{"compound": "TbCoSi3", "space_group": "I4mm", "method": "r2SCAN", "resistivity temperature coefficient α at 300 K [% per K]": 0.40, "specific electrical resistance at 77 K [μΩ·cm]": 2.3, "300 K resistivity of a 8 nm line along the most conductive of the three axes [μΩ·cm]": 37, "current-weighted electron mean free path at 300 K [nm]": 9.1, "τ_Drude (300 K) [fs]": 13, "Wiedemann–Franz electronic thermal conductivity at 300 K [W m-1 K-1]": 33}